{"formula": "BaAgSF", "sg": "P4/nmm", "case": "S on F's site", "xc": "r2SCAN with HSE06 band edges", "remark": "further charges may be stable", "unpaired electron count at charge 0": 1, "unpaired electron count at charge -1": 0.00}
{"formula": "Ca5MgTe6", "sg": "C2/m", "case": "Mn_Mg", "xc": "r2SCAN+rVV10 with HSE06 band edges", "unpaired electron count at charge 0": 5}
{"formula": "cubic Y2O3", "sg": "Ia-3", "case": "interstitial C", "xc": "r2SCAN with HSE06 band edges", "unpaired electron count at charge -2": 0.00}
{"formula": "Ag2CdGeTe2Se2", "sg": "C2", "case": "Sb_Ge", "xc": "r2SCAN+rVV10 with HSE06 band edges", "unpaired electron count at charge +1": 0.00, "unpaired electron count at charge 0": 1}
{"formula": "GaVO4", "sg": "C2/m", "case": "Ga_V", "xc": "r2SCAN with HSE06 band edges", "remark": "further charges may be stable", "unpaired electron count at charge 0": 2, "unpaired electron count at charge -1": 1, "unpaired electron count at charge -2": 0.00}
{"formula": "YBi(PO4)2", "sg": "I-4m2", "case": "N on O's site, site 8i at 0.17 0 0.66", "xc": "r2SCAN with HSE06 band edges", "unpaired electron count at charge +1": 2, "unpaired electron count at charge 0": 1, "unpaired electron count at charge -1": 0.00}
{"formula": "Hf7ZrO16", "sg": "P1", "case": "O_i", "xc": "r2SCAN with HSE06 band edges", "remark": "further charges may be stable", "unpaired electron count at charge +1": 1, "unpaired electron count at charge 0": 0.00, "unpaired electron count at charge -2": 0.00}
{"formula": "LiNbO3-type ZnGeO3", "sg": "R3c", "case": "N on O's site", "xc": "r2SCAN with HSE06 band edges", "unpaired electron count at charge +1": 2, "unpaired electron count at charge 0": 1, "unpaired electron count at charge -1": 0.00}